* RhV8 (space group No. 139): DFT-r2SCAN enthalpy of formation -0.19 eV/atom
* NaP5 (space group Pnma): DFT-r2SCAN average volume per atom 21.1 Å3/atom
* CoZr2Ge2 (space group No. 12): DFT-r2SCAN Zr 4d partial density of states at the Fermi level per eV per Zr atom 0.51, Co 3d partial density of states at the Fermi level per eV per Co atom 0.51, Ge 4s partial density of states at the Fermi level per eV per Ge atom 0.006, Ge 4p partial density of states at the Fermi level per eV per Ge atom 0.092
* La4Bi3 (space group I-43d), (211) surface, ending in La over La and Bi and, on the other side, ending in La over Bi: r2SCAN+rVV10 average surface energy of the two slab faces 0.94 J m⁻², half the trace of the mean surface stress tensor (tensile positive) 0.4 N/m
* Fe14Y2B (space group No. 136): HSE06+D3 magnetic moment 2.11 μ_B/atom [experiment: saturation moment per atom = 1.85 μB (tetragonal, 4.2 K)]
* TaMnO4 (space group No. 2): r2SCAN+U magnitude of the Mn spin magnetic moment with spin-orbit coupling 3.33 μ_B
* TaCsPS6 (space group No. 14): DFT-HSE06 computed direct band gap 2.59 eV, computed SOC-corrected band gap 2.53 eV, computed direct band gap with SOC 2.57 eV
* Ti2SrBaN4 (space group No. 99): DFT-HSE06 electronic dielectric constant 6.67, n 2.58, optical anisotropy Δn 0.120, below-bandgap Fresnel reflectance 0.195, optical polarizability 19.1 Å³ per formula unit